{"formula": "hexagonal CuDy3S7Sn", "sg": "P63, No. 173", "xc": "r²SCAN", "electron–LO-phonon coupling constant α_e": 1.38, "polaronic binding energy of a conduction electron [meV]": 45, "polaronic electron mass [m0]": 0.91, "Frohlich coupling strength for holes": 1.57, "E_bind of the hole polaron [meV]": 51, "polaron mass for holes [m0]": 1.3}